{"formula": "C6H7ClN2O2", "sg": "#2", "xc": "r2SCAN+rVV10", "computed lowest direct bandgap [eV]": 3.31}